Computed values

| Compound | Symmetry | System | Method | Result | measured |
|---|---|---|---|---|---|
| La2PdGe2 | C2/m | - | PBEsol | density of states within about 0.4 eV of the Fermi level 0.668 states/eV per atom | - |
| LaTiF₇(101̄) slab | P2₁/c | terminated by La over 2 F, from the bulk band edges | HSE06 | surface electron affinity 4.01 eV | - |
| C₁₆H₃₀Cl₄N₄O₂U | P1̄ | - | r2SCAN+rVV10 shifted to the HSE06 gap | refractive index at long wavelengths 1.66; electronic permittivity 2.75; refractive index at 589 nm 1.68; birefringence at long wavelengths 0.108; birefringence at 589 nm 0.115; Abbe number 37 | - |
| PaSc₃Os₄ | Im3̄m | - | r2SCAN | shear modulus 84 GPa; Young's modulus 219 GPa | - |
| Hf9In2Ga | P4/mmm | - | r2SCAN | states at the Fermi level per eV per atom of its element (Hf 5d) 0.78; states at the Fermi level per eV per atom of its element (In 5s) 0.018; states at the Fermi level per eV per atom of its element (In 5p) 0.23; states at the Fermi level per eV per atom of its element (Ga 4s) 0.020; states at the Fermi level per eV per atom of its element (Ga 4p) 0.23 | - |
| MgTi₅ | Cm | - | r2SCAN | formation energy 0.10 eV/atom | - |
| ordered Mg₀.₅Zn₀.₅Se | Pmn2₁ | Se self-interstitial, at the chemical potential limit most favorable to the defect | r2SCAN+rVV10 with HSE06 band edges | formation energy with Fermi level at valence band top (charge +2) 1.13 eV; formation energy with Fermi level at valence band top (charge +1) 0.94 eV; formation energy with Fermi level at valence band top (charge 0) 1.47 eV; formation energy with Fermi level at valence band top (charge -1) 4.44 eV; formation energy with Fermi level at valence band top (charge -2) 6.91 eV | - |
| BaCa3Ge8 | R32 | -1.5% uniaxial strain along [0001] | PET-MAD-S 1.6 (machine-learned potential) | lowest optical phonon at the zone centre (negative if imaginary) -51.43 cm⁻¹ | - |
| hexagonal dicerium trioxide | - | - | r2SCAN+U | energy above hull 24 meV/atom; density 6.87 g/cm³ | density = 6.86 g/cm³ (293 K) |
| Sr2Pd4GeSb3 | P-4m2 | - | r2SCAN | unscreened plasma energy of free electrons 4.53 eV; least unscreened plasma energy over polarisations 3.41 eV; lowest plasmon 13.00 eV; plasmonic quality −ε1/ε2 at 633 nm 0.93; sunlight absorbed by an opaque piece 38 %; daylight through a 10 nm film 53 % | - |
| Na2HfI6 | R-3 | sheet, 1 layer | rev-vdW-DF2 | cleavage energy 0.18 J/m2 | - |
| LuNb₆Cl₁₈ | R3̄ | - | r2SCAN+rVV10 | elastic constant (C11) 44.8 GPa; elastic constant (C12) 6.6 GPa; elastic constant (C13) 14.5 GPa; elastic constant (C33) 54.7 GPa; elastic constant (C44) 21.1 GPa; elastic constant (C14) -7.3 GPa | - |